Calculated properties

compound & symmetry & case & method & remark & result \\
\hline
Ag$_3$PS$_4$ & #31 & Pt$_{Ag}$ defect & the study of a defect in HSE06 (with r2SCAN's lattice and size correction) & - & HSE06 donor ionization energy 1.71 eV; defect acceptor charge transition level (CTL) relative to E$_V$ from the HSE06 hybrid functional 1.20 eV; HSE06 depth of the defect's deepest level from the nearer band edge 1.06 eV \\
PtCa$_2$O$_4$ & #55 & (110) facet, Ca-terminated, with O beneath, from the bulk band edges & DFT-r2SCAN & - & CBM depth below vacuum 1.69 eV \\
In$_2$Ba$_3$P$_4$ & #15 & holes & HSE06+SOC & - & thermopower at 900 K for a doping level of 1e+18 cm⁻³ 611 uV/K; thermopower at 900 K for a doping level of 1e+19 cm⁻³ 414 uV/K; thermopower at 900 K for a doping level of 1e+20 cm⁻³ 230 uV/K; thermopower at 900 K for a doping level of 1e+21 cm⁻³ 99 uV/K \\
Rb3Y2CrSe6 & C2/m & - & r2SCAN+rVV10 & - & calculated minimum direct band gap 1.69 eV \\
Ga$_3$Cu$_2$Sc$_2$ & #63 & - & DFT-r2SCAN & - & enthalpy of formation -0.48 eV per atom \\
NiCo & #166 & - & DFT-r2SCAN & - & unit-cell edge length a 2.463 angstrom; lattice constant c 24.21 angstrom; crystal density 9.217 g/cc; avg. NN distance r$_{NN}$ 2.457 angstrom; shortest nearest-neighbor distance 2.452 angstrom \\
HgN2 & C2/m & - & DFT-PBEsol & without LO-TO splitting & top zone-centre optical mode 2342 cm-1 \\
GaCuNiRu & #216 & - & optB88-vdW & - & min. optical phonon freq. at Γ (imag. as negative) 177.3 cm-1 \\
La6RhO12 & R-3 & - & DFT-r2SCAN & - & one-dimensional r.m.s. amplitude of vibration of lanthanum atoms at 0 K 0.033 angstrom; one-dimensional r.m.s. amplitude of vibration of rhodium atoms at 0 K 0.031 angstrom; one-dimensional r.m.s. amplitude of vibration of oxygen atoms at 0 K 0.060 angstrom \\
BiFeSbO6 & P-3 & at 600 K & r2SCAN+U & - & heat-carrier mean free path (median) 32 nm; median group speed of heat-conducting phonon modes 2.8 km/s; median phonon lifetime (heat-carrying modes) 8.8 ps \\
Sn$_2$Bi$_2$Te$_5$ & #164 & - & r2SCAN+rVV10 & - & K/G 1.66; longitudinal acoustic velocity 2.79 km/s; transverse sound velocity 1.61 km/s; mean sound velocity v$_m$ 1.79 km/s; Debye temp. 164 K; theoretical minimum κ$_L$ 0.32 W m⁻¹ K⁻¹ \\
SnGa$_3$ & #221 & - & DFT (LDA) & - & enthalpy of formation 0.07 eV per atom \\